{"formula": "rhombohedral Sc2SiTe", "sg": "No. 160", "xc": "r2SCAN", "ρλ perpendicular to the c-axis [10⁻¹⁶ Ω m²]": 66.64, "c-axis resistivity–mean free path product [10⁻¹⁶ Ω m²]": 45.38}